Simulation summary

- Pd2AgHg (Amm2): DFT (r2SCAN) cell volume V (16 atoms) 268.2 Å³
- orthorhombic Si3GeSn2 (Imm2): PBE+D3(BJ) conventional cell volume (Z = 2) 302.6 Å³
- monoclinic Sr2Ni2As2N (C2/m): PET-OMat-S (machine-learned potential) volume of the conventional unit cell 268.3 Å³, number of formula units Z 2, volume per atom 19.17 Å³
- α-P3N5 (C2/c): DFT (PBEsol) unit cell volume 396.7 Å³, number of formula units Z 4
- orthorhombic NiSn4 (Fmmm): PET-OMat-S (machine-learned potential) unit cell volume 492.1 Å³, number of formula units Z 4
- monoclinic Hg2SiGeS2 (Pc): MS-B86bl volume of the unit cell (12 atoms) 305.6 Å³
- NbN (Pm-3m): r2SCAN+SOC volume of the conventional unit cell 76.39 Å³, number of formula units Z 3, volume per atom 12.73 Å³
- Cd2HgZn3Se6 (P3m1): DFT (PBEsol) conventional cell volume 304.6 Å³, number of atoms in the cell 12
- monoclinic In2AlBN4 (Pm): SevenNet-l3i5 (machine-learned potential) unit cell volume 94.20 Å³, number of atoms in the cell 8
- Hg5Se4Te (I-4m2): Stillinger-Weber (force field) unit-cell volume 584.0 Å³, number of formula units Z 2
- orthorhombic K2MgNb2O4F6 (Fmm2): r2SCAN+rVV10 unit cell volume 754.8 Å³, number of formula units Z 4
- tetragonal Y3ZnGa2 (P4/mmm): DFT (r2SCAN) unit cell volume 135.8 Å³, number of formula units Z 1